DFT results

SevenNet-l3i5 (machine-learned potential) gives L11 PdPt (R-3m) (+4.5% shear strain between [11-20] and [0001]) an energy relative to the unstrained cell of 4.326 meV/atom and a shear stress of 1.988 GPa.
PBE+D3(BJ) gives Al3 As2 In1 P2 (#115) a mean electron mass of 0.36 m_e.